Simulation summary

Calculations on cupromolybdite (Cu3Mo2O9) with r2SCAN+U yield a total magnetic moment of 0.00 μB/formula unit.
Calculations on RhFe3 (space group No. 59) with r2SCAN (remark: doubtful: it relaxed to a cell whose proportions differ from the given one's by over 8%; another spin order may be lower) yield a total magnetic moment of 9.63 μB/formula unit.
With r2SCAN+U, we obtain for Rb2NaCeI6 (space group No. 225) (remark: the magnetic order is undecided) a total magnetic moment of 1.0 μB/formula unit.
With r2SCAN+rVV10, we obtain for Tl11AgSr12Br24Cl12 (space group Cm) a total magnetic moment of 0.00 μB/formula unit.
Calculations on antiperovskite Sc3SnC with r2SCAN yield a total magnetic moment of 0.00 μB/formula unit.
Calculations on RbTi2O4F (space group No. 33) with HSE06 yield a total magnetic moment of 0.00 μB/formula unit.
Calculations on Al8Sn5N8 (space group P3m1) with r2SCAN yield a total magnetic moment of 0.00 μB/formula unit.
With r2SCAN, we obtain for Sr6MgRu2O12 (space group No. 12) a total magnetic moment of 0.00 μB/formula unit.
Calculations on CuCd3Cl8 (space group No. 12) with r2SCAN+rVV10 yield a total magnetic moment of 0.00 μB/formula unit.
With vdW-DF-cx, we obtain for CoPtCu10 (space group No. 12) (remark: another spin order may be lower) a total magnetic moment of 1.17 μB/formula unit.
With r2SCAN, we obtain for Ca3CrS5 (space group No. 193) a total magnetic moment of 0.00 μB/formula unit.
Calculations on Mn3AlC (space group No. 221) with PBEsol (remark: other calculations of this phase find no net moment) yield a total magnetic moment of 3.73 μB/formula unit.
With r2SCAN+D4, we obtain for GdAlO3 perovskite (remark: in its own antiferromagnetic order) a total magnetic moment of 0.00 μB/formula unit.
Calculations on Fe3Co2Ni (space group No. 65) with PBE (remark: another spin order may be lower) yield a total magnetic moment of 12.30 μB/formula unit.
Calculations on Tl4BaSI4 (space group No. 139) with r2SCAN yield a total magnetic moment of 0.00 μB/formula unit.
Calculations on MnGa14AlO24 (space group No. 1) with r2SCAN (remark: the magnetic order is undecided) yield a total magnetic moment of 4.0 μB/formula unit.
Calculations on NbRh4Ge (space group P4/mmm) with r2SCAN yield a total magnetic moment of 0.00 μB/formula unit.
With WC, we obtain for CrC (space group No. 225) (remark: other calculations of this phase find no net moment) a total magnetic moment of 1.30 μB/formula unit.
With r2SCAN+rVV10, we obtain for RbK2InP2 (space group No. 72) a total magnetic moment of 0.00 μB/formula unit.
Calculations on ZrNbMoS5 (space group No. 8) with r2SCAN+rVV10 yield a total magnetic moment of 0.00 μB/formula unit.
With HSE06, we obtain for CaAl2Sb2O7 (space group No. 155) a total magnetic moment of 0.00 μB/formula unit.
With r2SCAN, we obtain for MgNb4Se8 (space group C2/m) a total magnetic moment of 0.00 μB/formula unit.
Calculations on Y11CrW12O48 (space group No. 10) with r2SCAN+U (remark: the magnetic order is undecided) yield a total magnetic moment of 15.00 μB/formula unit.
With r2SCAN, we obtain for Mn2S3 (space group No. 12) a total magnetic moment of 8.0 μB/formula unit.